DFT results

tetragonal Ga₂ReO₆ (gallium rhenium oxide) (P4₂/mnm); r2SCAN meta-GGA; unit cell volume (Z = 2) 184.5 Å³
tetragonal Zr₂Ge (zirconium germanide) (I4/mcm); r²SCAN+SOC; cell volume 240.4 Å³; number of atoms in the cell 12; volume per atom 20.03 Å³
trigonal Ge₂SbGaS₅ (P3m1); rev-vdW-DF2; conventional cell volume (Z = 1) 186.7 Å³
CrO (P42/mmc); MACE-MPA-0 (machine-learned potential) (remark: doubtful: it relaxed to a cell whose proportions differ from the given one's by over 8%); unit-cell volume 52.05 Å³; number of formula units Z 2
tetragonal NbSiAs (P4/nmm); r²SCAN+D3(BJ)-ATM; unit-cell volume 96.10 Å³; number of atoms in the cell 6; volume per atom 16.02 Å³
monoclinic LiNbO₃ (lithium niobium oxide) (C2/m); CHGNet 0.3.0+D3(BJ) (machine-learned potential); unit cell volume 238.6 Å³; number of formula units Z 4
tetragonal ScRh₆Ir intermetallic (P4/mmm); r2SCAN meta-GGA; cell volume (8 atoms) 114.6 Å³
NaCl (sodium chloride); DFT (PBEsol); unit-cell volume (8 atoms) 176.4 Å³; volume per atom 22.06 Å³
rhombohedral LaY₂AlO₆ (lanthanum yttrium aluminum oxide) (R3); DFT (PBEsol); volume of the unit cell (hexagonal axes) 377.9 Å³; number of formula units Z 3
triclinic Al₂Si₂S₃O₃ (P1); vdW-DF3-opt1; conventional cell volume (Z = 1) 144.3 Å³
orthorhombic RhIrO₄ (rhodium iridium oxide) (Pmn2₁); DFT (PBEsol); cell volume (Z = 2) 125.2 Å³; volume per atom 10.43 Å³
tetragonal NbCaNO₂ (P4mm); r2SCAN meta-GGA; volume of the unit cell (5 atoms) 68.63 Å³; volume per atom 13.73 Å³
rhombohedral GaLuO₃ (gallium lutetium oxide) (R3); PET-MAD-S 1.6 (machine-learned potential); unit-cell volume (hexagonal axes) 356.4 Å³; number of formula units Z 6
hexagonal ordered Zn₀.₅Cd₀.₅O (P6̄m2); PET-OMat-S (machine-learned potential); volume of the conventional unit cell (4 atoms) 56.80 Å³; volume per atom 14.20 Å³
rhombohedral La₂IrNi intermetallic (R3m); rVV10; unit cell volume (hexagonal axes) 337.9 Å³; number of formula units Z 3
tetragonal CsKCa₂Sb₂ (cesium potassium calcium antimonide) (P4mm); DFT-LDA; unit cell volume 228.0 Å³; number of atoms in the cell 6